Simulation summary

r²SCAN+rVV10 predicts that Ba<sub>4</sub>SbI<sub>5</sub> (#65) (remark: the crystal is unstable) has an energy to give off solid I of 2.33 eV per atom.